Q: What does r2SCAN meta-GGA give for Mn$_2$EuGeN in Cmcm, no. 63?
A: The distance to the convex hull is 0.0 meV per atom, the crystal binding energy relative to isolated atoms is 4.21 eV per atom, the electronic DOS g(E$_F$) is 0.57 per eV per atom, the band value of the electronic specific heat coefficient is 6.65 mJ/(mol K²) and the theoretical density is 7.26 g/cm3.

Task: estimate the r2SCAN meta-GGA result for WNb$_2$Ta in P4/mmm, no. 123.
Answer: distance to the convex hull 51 meV per atom, crystal binding energy relative to isolated atoms 7.20 eV per atom, electronic DOS g(E$_F$) 1.08 per eV per atom, band value of the electronic specific heat coefficient 10.20 mJ/(mol K²), theoretical density 13.15 g/cm3 and DFT+SOC formation energy 0.004 eV per atom

Q: What does r2SCAN+rVV10 give for MnFrTe$_2$ in C2/c, no. 15?
A: The distance to the convex hull is 103 meV per atom, the electronic DOS g(E$_F$) is 0.35 per eV per atom, the band value of the electronic specific heat coefficient is 3.32 mJ/(mol K²), the theoretical density is 5.70 g/cm3 and the DFT+SOC formation energy is -0.778 eV per atom.

Q: What does r2SCAN+rVV10 give for ScHfTe4 in P2/m?
A: The distance to the convex hull is 45 meV per atom, the crystal binding energy relative to isolated atoms is 4.53 eV per atom, the electronic DOS g(E$_F$) is 0.34 per eV per atom, the band value of the electronic specific heat coefficient is 4.80 mJ/(mol K²), the theoretical density is 6.68 g/cm3 and the DFT+SOC formation energy is -1.056 eV per atom.